[r²SCAN+rVV10] Na₃Ba₂US₆ (space group C2/m): cell volume per atom = 26.4 Å³/atom
[r²SCAN] LaPdBi (space group F4̄3m): powder SHG coefficient = 458 pm/V, maximum second-order NLO coefficient d for co-polarized fundamental and SH waves = 626 pm/V, RI = 4.349, Miller's delta = 0.080 pm/V
[r²SCAN] Pd5Pt2Zn2 (space group Cc): 4d orbital population per Pd atom (occupied states) = 9.4, occupied Pd 4d band centre relative to E_F = -2.62 eV, 5d orbital population per Pt atom (occupied states) = 9.1, occupied Pt 5d band centre relative to E_F = -2.93 eV, 3d orbital population per Zn atom (occupied states) = 10, occupied Zn 3d band centre relative to E_F = -6.98 eV
[r²SCAN] SrCaPt3Zn (space group R3m), -1.5% uniaxial strain along [1-100]: cell volume per atom = 19.0 Å³/atom
[GGA-PBEsol] delafossite CuInO₂, ε_[0001] = +0.5%, uniaxial: wavenumber of the lowest-lying optical phonon at the Brillouin zone centre (negative if imaginary) = 124.9 1/cm, direction-averaged lattice contribution to the thermal conductivity at 300 K = 28.57 W/mK, phonon thermal conductivity perpendicular to the c-axis at 300 K = 24.36 W/mK, κ_L along the c axis at 300 K = 37.00 W/mK, isotopically pure lattice thermal conductivity κ_pure at 300 K, averaged over x, y and z = 29.20 W/mK
[GGA-PBEsol] HgIrF₆ (space group R3̄): B_0 = 27 GPa
[r²SCAN] Ag₂InAlO₄ (space group P3̄m1): formation energy per atom = -1.62 eV/atom
[rVV10] CH₃Cl (space group Cmc2₁), at 6 gigapascals (remark: without LO-TO splitting): highest optical phonon frequency at Γ = 3141 1/cm
[r²SCAN+rVV10 with HSE06 band edges] Lu₂SiO₅(111̄)/InSb(111)A: valence band offset ΔE_v (positive if lower in InSb) = -4.07 eV, conduction band offset ΔE_c (positive if lower in InSb) = 2.36 eV
[r²SCAN+rVV10 with HSE06 band edges] SrCaGe(001) contacted by PtCoO₂(0001) (remark: this method failed a lab check: a barrier's change between two metals on one substrate): electron barrier height = 0.77 eV, hole barrier height = 0.09 eV
[r²SCAN+rVV10] AuSb₂ (space group Cmcm): average QTAIM atomic volume of Au = 23.9 Å^3, average QTAIM atomic volume of Sb = 25.0 Å^3
[r²SCAN+rVV10] Sb (space group R3̄m): exfoliation energy = 23.4 meV/Å², E_exfoliation = 190 meV per atom, exfoliation energy without layer relaxation = 32.5 meV/Å²
[r²SCAN+rVV10] Ag₃VSe₄ (space group P4̄3m): magnetic moment = 0.00 Bohr magnetons per atom
[r²SCAN] Co₃FeS₄ (space group P4̄3m): average net Bader charge per Co atom = 0.76 e, average net Bader charge per Fe atom = 0.90 e, average net Bader charge per S atom = -0.79 e
[HSE] Cs₂AgBiCl₆ double perovskite (space group Fm3̄m), geometry from r2SCAN plus rVV10 nonlocal correlation: theoretical min. direct gap = 3.83 eV
[HSE] AgAsP₂Se₆ (space group R3̄): theoretical band gap = 1.86 eV